Compound & Space group & Method & Result \\
\hline
C$_{13}$H$_9$BF$_2$N$_2$O & Cc & r²SCAN+rVV10 & electron DOS mass m$_{de}$ 5.7 mₑ; N$_C$ (300 K) 3.4e+20 cm^-3; energy of the next conduction band above the lowest one 0.09 eV; effective hole mass 7.2 mₑ; hole DOS mass m$_{dh}$ 7.2 mₑ; N$_v$ at 300 K 4.8e+20 cm^-3 \\
Na$_3$Nd$_5$Se$_8$ & R$\bar{3}$m & r2SCAN & shear modulus G 31.8 GPa; Young's modulus 79 GPa \\